Simulation summary

AlB2(0001) (P6/mmm) was studied in the study of adsorption in BEEF-vdW (on RPBE's structures), where its BEEF-vdW error estimate for E_ads(H) equals 0.09 eV.